Calculated properties

Q: What does DFT (r2SCAN) give for Ba3In4Ge4 (space group Immm) (remark: elastically unstable)?
A: The elastic constant C11 is 65.0 GPa, the elastic constant C12 is 37.4 GPa, the elastic constant C13 is 28.0 GPa, the elastic constant C22 is 59.4 GPa, the elastic constant C23 is 25.0 GPa and the elastic constant C33 is 73.6 GPa.

Q: What does r²SCAN+rVV10 give for C7H14CuN4S2 (space group No. 4)?
A: The elastic constant C11 is 23.9 GPa, the elastic constant C12 is 9.7 GPa, the elastic constant C13 is 8.4 GPa, the elastic constant C22 is 19.4 GPa, the elastic constant C23 is 9.6 GPa and the elastic constant C33 is 25.7 GPa.

Task: estimate the DFT (r2SCAN) result for hexagonal Dy(OH)3 (space group P63/m).
Answer: elastic constant C11 123 GPa, elastic constant C12 50.1 GPa, elastic constant C13 66.3 GPa, elastic constant C33 190 GPa and elastic constant C44 31.8 GPa

Q: What does r²SCAN+U give for Ba2CoRuO6 (space group C2/m)?
A: The elastic constant C44 is 33.8 GPa, the elastic constant C55 is 41.9 GPa, the elastic constant C66 is 65.7 GPa, the elastic constant C15 is 1.7 GPa, the elastic constant C25 is 6.0 GPa and the elastic constant C35 is 6.9 GPa.

Task: estimate the r²SCAN+U result for NiGeTaO6 (space group No. 102).
Answer: elastic constant C11 260 GPa, elastic constant C12 165 GPa, elastic constant C13 163 GPa, elastic constant C33 407 GPa, elastic constant C44 109 GPa and elastic constant C66 171 GPa

Q: What does DFT (r2SCAN) give for Ba2H3I (space group No. 164)?
A: The elastic constant C11 is 57.8 GPa, the elastic constant C12 is 18.4 GPa, the elastic constant C13 is 15.0 GPa, the elastic constant C33 is 52.1 GPa, the elastic constant C44 is 17.7 GPa and the elastic constant C14 is 9.4 GPa.

Task: estimate the DFT (r2SCAN) result for Ga3AlP4 (space group I-42m).
Answer: elastic constant C11 141 GPa, elastic constant C12 62.4 GPa, elastic constant C13 62.4 GPa, elastic constant C33 141 GPa, elastic constant C44 71.2 GPa and elastic constant C66 71.2 GPa

Task: estimate the DFT (r2SCAN) result for YAuIn3 (space group I4mm).
Answer: elastic constant C11 106 GPa, elastic constant C12 57.3 GPa, elastic constant C13 45.0 GPa, elastic constant C33 134 GPa, elastic constant C44 24.2 GPa and elastic constant C66 29.9 GPa

Q: What does DFT (r2SCAN) give for Ag6MgF8 (space group No. 148)?
A: The elastic constant C11 is 100 GPa, the elastic constant C12 is 63.6 GPa, the elastic constant C13 is 67.3 GPa, the elastic constant C33 is 108 GPa, the elastic constant C44 is 19.0 GPa and the elastic constant C14 is -6.0 GPa.

Task: estimate the DFT (r2SCAN) result for Pb(N3)Br (space group No. 62).
Answer: elastic constant C44 20.1 GPa, elastic constant C55 23.8 GPa and elastic constant C66 23.4 GPa

Task: estimate the DFT (r2SCAN) result for HfZrSi (space group No. 46).
Answer: elastic constant C11 270 GPa, elastic constant C12 76.8 GPa, elastic constant C13 77.0 GPa, elastic constant C22 258 GPa, elastic constant C23 82.4 GPa and elastic constant C33 258 GPa

Task: estimate the DFT (r2SCAN) result for LaIrO5 (space group No. 2).
Answer: elastic constant C24 19.1 GPa, elastic constant C25 -12.2 GPa, elastic constant C26 -42.1 GPa, elastic constant C34 39.9 GPa, elastic constant C35 40.0 GPa and elastic constant C36 -14.9 GPa

Q: What does DFT (r2SCAN) give for Y3Pt2Ge3 (space group No. 63)?
A: The elastic constant C11 is 211 GPa, the elastic constant C12 is 72.4 GPa, the elastic constant C13 is 73.8 GPa, the elastic constant C22 is 191 GPa, the elastic constant C23 is 61.4 GPa and the elastic constant C33 is 177 GPa.

Task: estimate the DFT (r2SCAN) result for Sm3TaO7 (space group No. 63).
Answer: elastic constant C44 108 GPa, elastic constant C55 91.4 GPa and elastic constant C66 84.1 GPa

Task: estimate the r²SCAN+rVV10 result for Cs2FeCrS4 (space group No. 70).
Answer: elastic constant C11 66.7 GPa, elastic constant C12 15.6 GPa, elastic constant C13 8.3 GPa, elastic constant C22 26.8 GPa, elastic constant C23 14.0 GPa and elastic constant C33 29.1 GPa

Task: estimate the DFT (r2SCAN) result for Mg4Ag2In (space group No. 166).
Answer: elastic constant C11 91.6 GPa, elastic constant C12 48.6 GPa, elastic constant C13 28.7 GPa, elastic constant C33 72.5 GPa, elastic constant C44 18.1 GPa and elastic constant C14 -10.8 GPa

Task: estimate the DFT (r2SCAN) result for TaNb2Ge6 (space group C222).
Answer: elastic constant C44 112 GPa, elastic constant C55 113 GPa and elastic constant C66 111 GPa

Q: What does DFT (r2SCAN) give for Ca6Mg5Al (space group Immm)?
A: The elastic constant C44 is 32.2 GPa, the elastic constant C55 is 7.6 GPa and the elastic constant C66 is 32.0 GPa.

Q: What does DFT (r2SCAN) give for La2YScP4 (space group P2/m)?
A: The elastic constant C11 is 154 GPa, the elastic constant C12 is 44.3 GPa, the elastic constant C13 is 55.1 GPa, the elastic constant C22 is 150 GPa, the elastic constant C23 is 55.6 GPa and the elastic constant C33 is 138 GPa.

Q: What does DFT (r2SCAN) give for La6Ru2Ga (space group No. 12)?
A: The elastic constant C46 is 1.7 GPa.

Q: What does DFT (r2SCAN) give for Ag2MnGeS4 (space group No. 121)?
A: The elastic constant C11 is 74.1 GPa, the elastic constant C12 is 55.8 GPa, the elastic constant C13 is 53.9 GPa, the elastic constant C33 is 82.8 GPa, the elastic constant C44 is 20.0 GPa and the elastic constant C66 is 26.5 GPa.

Task: estimate the DFT (r2SCAN) result for RuRhPt2 (space group No. 99).
Answer: elastic constant C11 535 GPa, elastic constant C12 140 GPa, elastic constant C13 206 GPa, elastic constant C33 428 GPa, elastic constant C44 129 GPa and elastic constant C66 114 GPa

Task: estimate the DFT (r2SCAN) result for Sr2PtHfO6 (space group No. 14).
Answer: elastic constant C44 70.2 GPa, elastic constant C55 70.3 GPa, elastic constant C66 112 GPa, elastic constant C15 -5.8 GPa, elastic constant C25 -5.1 GPa and elastic constant C35 10.9 GPa

Task: estimate the DFT (r2SCAN) result for SmMoO4Br (space group No. 2).
Answer: elastic constant C24 5.6 GPa, elastic constant C25 -1.8 GPa, elastic constant C26 -4.0 GPa, elastic constant C34 10.4 GPa, elastic constant C35 4.9 GPa and elastic constant C36 -8.4 GPa

Q: What does r²SCAN+U+rVV10 give for Cr2XeF10 (space group No. 2)?
A: The elastic constant C45 is -0.9 GPa, the elastic constant C46 is -1.9 GPa and the elastic constant C56 is -2.5 GPa.

Q: What does DFT (r2SCAN) give for Nb3MnB7 (space group No. 63)?
A: The elastic constant C11 is 533 GPa, the elastic constant C12 is 141 GPa, the elastic constant C13 is 148 GPa, the elastic constant C22 is 550 GPa, the elastic constant C23 is 144 GPa and the elastic constant C33 is 552 GPa.

Q: What does r²SCAN+U+rVV10 give for WOI3 (space group No. 136)?
A: The elastic constant C11 is 26.3 GPa, the elastic constant C12 is 9.6 GPa, the elastic constant C13 is 5.4 GPa, the elastic constant C33 is 280 GPa, the elastic constant C44 is 10.9 GPa and the elastic constant C66 is 10.6 GPa.

Q: What does DFT (r2SCAN) give for CaRuO4 (space group No. 60)?
A: The elastic constant C11 is 130 GPa, the elastic constant C12 is 48.5 GPa, the elastic constant C13 is 78.4 GPa, the elastic constant C22 is 102 GPa, the elastic constant C23 is 102 GPa and the elastic constant C33 is 153 GPa.

Q: What does DFT (r2SCAN) give for Ti2PdZn3 (space group No. 69)?
A: The elastic constant C44 is 77.6 GPa, the elastic constant C55 is 22.8 GPa and the elastic constant C66 is 31.1 GPa.

Q: What does DFT (r2SCAN) give for Mg2Pd6B (space group No. 225)?
A: The elastic constant C11 is 207 GPa, the elastic constant C12 is 124 GPa and the elastic constant C44 is 68.4 GPa.

Q: What does DFT (r2SCAN) give for RhPd2Zn5 (space group No. 139)?
A: The elastic constant C11 is 202 GPa, the elastic constant C12 is 138 GPa, the elastic constant C13 is 126 GPa, the elastic constant C33 is 190 GPa, the elastic constant C44 is 76.5 GPa and the elastic constant C66 is 94.0 GPa.

Task: estimate the r²SCAN+rVV10 result for Tl2Nb3Br9 (space group No. 12).
Answer: elastic constant C44 4.3 GPa, elastic constant C55 6.9 GPa, elastic constant C66 14.1 GPa, elastic constant C15 1.8 GPa, elastic constant C25 -1.7 GPa and elastic constant C35 1.4 GPa